Compound  Space group  Functional  Result
CaSb2F8  No. 12  r²SCAN+rVV10  electric field gradient (EFG) Vzz at calcium nuclei 1.88 ×10²¹ V/m²; η of the EFG at Ca 0.64; magnitude of CQ(Ca) 1.86 MHz; maximum calcium nuclear quadrupole resonance (NQR) frequency 0.381 MHz; electric field gradient (EFG) Vzz at antimony nuclei -32.5 ×10²¹ V/m²; η of the EFG at Sb 0.25
CaBi15Ti12O48  No. 1  r2SCAN meta-GGA  electric field gradient (EFG) Vzz at calcium nuclei 1.98 ×10²¹ V/m²; η of the EFG at Ca 0.75; magnitude of CQ(Ca) 1.95 MHz; maximum calcium nuclear quadrupole resonance (NQR) frequency 0.394 MHz